First-principles data

According to DFT (r2SCAN), BaRh2Ga5 (Immm) has a Drude plasma energy ħΩ_p of 4.48 eV, an rms electron group velocity at EF of 6.02 ×10⁵ m/s, a figure of merit ρ0λ of 15.2 ×10⁻¹⁶ Ω m², a lowest plasma frequency ωp of 3.69 eV, a maximum plasma energy ħω_p of 5.58 eV and a resistivity × MFP along the best axis of 10.1 ×10⁻¹⁶ Ω m².